First-principles data

Calculations on monoclinic magnesium metavanadate (201) with a δ-NbN (100) overlayer with r²SCAN+rVV10 with HSE06 band edges (remark: this method failed a lab check: a barrier's change between two metals on one substrate) yield an electron Schottky barrier of 0.448 eV and a hole Schottky barrier of 3.53 eV. With r²SCAN+rVV10 with HSE06 band edges, we obtain for Pnma ZrGe(110) on P4mm BaTiO3(110) (remark: this method failed a lab check: a barrier's change between two metals on one substrate) an electron Schottky barrier of 0.05 eV and a hole Schottky barrier of 3.23 eV.